crystal; symmetry; system; theory; remark; result
LaCo3Ni2; P6/mmm; -; r2SCAN meta-GGA; -; "hull distance 101 meV per atom; cohesive energy per atom 4.61 eV/atom; DOS(E_F) 0.90 per eV per atom; Sommerfeld parameter γ from the bare DOS at E_F 12.78 mJ/(mol K²); volumetric mass density 8.39 g/cm3"
Ba2CaPt4Bi3; P-4m2; -; r²SCAN+rVV10; -; "hull distance 109 meV per atom; cohesive energy per atom 4.64 eV/atom; DOS(E_F) 0.44 per eV per atom; Sommerfeld parameter γ from the bare DOS at E_F 10.3 mJ/(mol K²); volumetric mass density 10.95 g/cm3; energy of formation including the spin-orbit interaction -0.672 eV/atom"
Ru5Cu2Ni; R-3m, no. 166; -; PBEsol+DMFT; -; Sommerfeld coefficient γ 41.920 mJ/(mol K²)
EuSi6; Cmcm; -; r2SCAN meta-GGA; -; "hull distance 146 meV per atom; cohesive energy per atom 4.41 eV/atom; DOS(E_F) 0.30 per eV per atom; Sommerfeld parameter γ from the bare DOS at E_F 4.97 mJ/(mol K²); volumetric mass density 4.04 g/cm3"
Y2NiRu3; R-3m, no. 166; -; r²SCAN+DMFT at 600 K with a fixed double counting; -; "relative DMFT spectral weight of the magnetic ions at the poorer gap edge (taken as 0 for no gap or a gap set by a wide band) 0.00 %; electronic heat capacity coefficient by DMFT 7.86 mJ/(mol K²)"
TiVGaN; P63mc, no. 186; double counting: fixed, bands: r2scan, kelvin: 600; r²SCAN+DMFT at 600 K with a fixed double counting; -; "relative DMFT spectral weight of the magnetic ions at the poorer gap edge (taken as 0 for no gap or a gap set by a wide band) 0.00 %; electronic heat capacity coefficient by DMFT 6.68 mJ/(mol K²)"
Ca4SiAs; P4/mmm, no. 123; -; r2SCAN meta-GGA; -; "hull distance 15 meV per atom; cohesive energy per atom 3.49 eV/atom; DOS(E_F) 0.42 per eV per atom; Sommerfeld parameter γ from the bare DOS at E_F 6.00 mJ/(mol K²); volumetric mass density 2.49 g/cm3"
amorphous Ge40Si27Se33; -; -; r²SCAN+rVV10; a learned potential made the glass; "vibrational entropy at 300 K 3.96 k_B per atom; zero-point energy (ZPE) 37.5 meV per atom"
PdAg2Zn6; P-62m, no. 189; -; r2SCAN meta-GGA; -; "hull distance 86 meV per atom; cohesive energy per atom 2.19 eV/atom; DOS(E_F) 0.34 per eV per atom; Sommerfeld parameter γ from the bare DOS at E_F 7.29 mJ/(mol K²); volumetric mass density 8.79 g/cm3"
rutile VO2; P42/mnm, no. 136; -; PBEsol+DMFT; -; Sommerfeld coefficient γ 21.429 mJ/(mol K²)
CaIn2Bi3; C2/c, no. 15; -; r²SCAN+rVV10; -; "hull distance 88 meV per atom; cohesive energy per atom 2.80 eV/atom; DOS(E_F) 0.44 per eV per atom; Sommerfeld parameter γ from the bare DOS at E_F 6.18 mJ/(mol K²); volumetric mass density 8.53 g/cm3; energy of formation including the spin-orbit interaction -0.276 eV/atom"
Dy5Ni2Sb; I4/mcm; -; r2SCAN meta-GGA; 4f levels left out; "hull distance 11 meV per atom; DOS(E_F) 0.76 per eV per atom; Sommerfeld parameter γ from the bare DOS at E_F 14.32 mJ/(mol K²); volumetric mass density 9.12 g/cm3; energy of formation including the spin-orbit interaction -0.592 eV/atom"
CdBeS2; I-42d, no. 122; -; r2SCAN meta-GGA; -; "phonon contribution to the entropy (T = 50 K) 11.6 J/(mol K); phonon contribution to the entropy (T = 100 K) 32.0 J/(mol K); phonon contribution to the entropy (T = 200 K) 70.8 J/(mol K); phonon contribution to the entropy (T = 298 K) 101.6 J/(mol K); phonon contribution to the entropy (T = 600 K) 164.8 J/(mol K); phonon contribution to the entropy (T = 1000 K) 214.4 J/(mol K)"
LaBiO3; Pnma; -; r2SCAN meta-GGA; -; "C_v(50 K) 31.5 J/(mol K); C_v(100 K) 61.5 J/(mol K); C_v(200 K) 94.5 J/(mol K); C_v(298 K) 108.5 J/(mol K); C_v(600 K) 120.0 J/(mol K); C_v(1000 K) 123.0 J/(mol K)"
SrAu2Al2; I4/mmm; -; r2SCAN meta-GGA; -; "hull distance 0.0 meV per atom; cohesive energy per atom 3.87 eV/atom; DOS(E_F) 0.49 per eV per atom; Sommerfeld parameter γ from the bare DOS at E_F 5.70 mJ/(mol K²); volumetric mass density 8.29 g/cm3; energy of formation including the spin-orbit interaction -0.731 eV/atom"
Mg2ZrRh4Ga; P4/mmm; -; r2SCAN meta-GGA; -; "hull distance 0.0 meV per atom; cohesive energy per atom 5.02 eV/atom; DOS(E_F) 0.23 per eV per atom; Sommerfeld parameter γ from the bare DOS at E_F 4.32 mJ/(mol K²); volumetric mass density 8.61 g/cm3"